DFT results

NaGeH3 (germylsodium) [#160] | DFT (r2SCAN) | cell volume (hexagonal axes) 245.9 Å³ | number of formula units Z 3 | volume per atom 16.39 Å³
Sc4RuCo3 [#123] | DFT (PBEsol) | cell volume 119.1 Å³ | number of atoms in the cell 8
LaNi3Sn2 [P6/mmm] | PET-OMat-S (machine-learned potential) | cell volume (6 atoms) 112.2 Å³
CrB-type VB [Cmcm] | BLYP | cell volume (Z = 4) 75.02 Å³
TaCrN2 [P4/mmm] | PET-OMat-S (machine-learned potential) | cell volume (4 atoms) 39.75 Å³ | volume per atom 9.937 Å³
In7Sb [#187] | DFT (PBEsol) | cell volume (8 atoms) 205.0 Å³
Sr3PbZr4Se12 [#6] | SevenNet-l3i5 (machine-learned potential) | cell volume 533.5 Å³ | number of atoms in the cell 20 | volume per atom 26.67 Å³
Ba5Se4Br [#71] | r2SCAN+rVV10 | cell volume 715.2 Å³ | number of atoms in the cell 20 | volume per atom 35.76 Å³
Sr3Co2FeO8 [#26] | r2SCAN+U | cell volume 357.0 Å³ | number of formula units Z 2 | volume per atom 12.75 Å³
BeCN2 [#119] | DFT (r2SCAN) | cell volume 75.60 Å³ | number of formula units Z 2
YGa7N8 [#65] | SevenNet-0 (machine-learned potential) | cell volume 332.6 Å³ | number of formula units Z 2 | volume per atom 10.39 Å³
NiAgAl2 [#225] | DFT (r2SCAN) | cell volume (16 atoms) 221.3 Å³ | volume per atom 13.83 Å³
TeO2 [C2] | PET-OMAD-S+D3(BJ) (machine-learned potential) (remark: doubtful: it relaxed to a cell whose proportions differ from the given one's by over 8%) | cell volume 171.0 Å³ | number of formula units Z 4 | volume per atom 14.25 Å³
BaAl2B2O7 [#155] | DFT (PBE) | cell volume (hexagonal axes) 547.1 Å³ | number of atoms in the cell 36
Li4Ta3NbO12 [Im-3m] | DFT (r2SCAN) | cell volume 486.9 Å³ | number of formula units Z 2
Rb2KMoF6 [#225] | r2SCAN+U | cell volume (40 atoms) 750.0 Å³
LaCu7Zn5 [#44] | DFT (r2SCAN) | cell volume (Z = 2) 372.6 Å³ | volume per atom 14.33 Å³
YS2 (yttrium disulfide) [#12] | WC | cell volume 265.3 Å³ | number of atoms in the cell 12
Cu2Ga3 [#164] | hybrid DFT (HSE06) | cell volume 77.16 Å³ | number of formula units Z 1
Sn2SiGeO8 [#71] | DFT (PBEsol) | cell volume 248.8 Å³ | number of formula units Z 2
Mg3Ag8Ga5 [#65] | DFT (r2SCAN) | cell volume 547.5 Å³ | number of atoms in the cell 32
Ti2GeSi3 [Aem2] | PET-OMAD-S (machine-learned potential) | cell volume 344.9 Å³ | number of atoms in the cell 24 | volume per atom 14.37 Å³
LaYRhPd [Amm2] | DFT (PBEsol) | cell volume (Z = 2) 177.3 Å³
tetragonal BaTiO3 [P4mm] | BLYP | cell volume 71.95 Å³ | number of formula units Z 1 | volume per atom 14.39 Å³
TaAl5 [#182] | rev-vdW-DF2 | cell volume 194.4 Å³ | number of formula units Z 2
SrHg [R-3m] | SevenNet-l3i5 (machine-learned potential) | cell volume (hexagonal axes) 195.3 Å³ | number of formula units Z 3
Sn3Si [#160] | GFN1-xTB (tight binding) | cell volume (hexagonal axes) 368.1 Å³ | number of formula units Z 3
Pb4SnS4Se [#107] | DFT (r2SCAN) | cell volume (Z = 2) 536.0 Å³
InBi (indium bismuthide) [#109] | DFT (r2SCAN) | cell volume 249.1 Å³ | number of atoms in the cell 8
CaAgPb2 [P4/nmm] | HSE12 | cell volume (8 atoms) 215.2 Å³ | volume per atom 26.90 Å³
NbCr2Rh3 [#51] | DFT (PBE) | cell volume 172.2 Å³ | number of atoms in the cell 12
Mn3Fe4V6O24 [#2] | r2SCAN+U | cell volume (37 atoms) 470.6 Å³